First-principles data

TPSS run on PtLi₃ (Pmmm) finished: unit cell volume = 58.86 Å³, number of formula units Z = 1
DFT-r2SCAN run on CaRh2Sn2 (I4/mmm) finished: cell volume = 216.8 Å³, number of formula units Z = 2
r²SCAN+rVV10 run on Sn3GeO8 (Pmmm) finished: volume of the unit cell = 136.1 Å³, number of formula units Z = 1
CHGNet 0.3.0 (machine-learned potential) run on CoWP (Pnma) (remark: doubtful: it relaxed to a cell whose proportions differ from the given one's by over 8%) finished: unit cell volume (Z = 4) = 147.0 Å³